DFT results

- ScInGa₂S₆ [P-3m1]: r²SCAN unit cell volume 209.2 Å³, number of formula units Z 1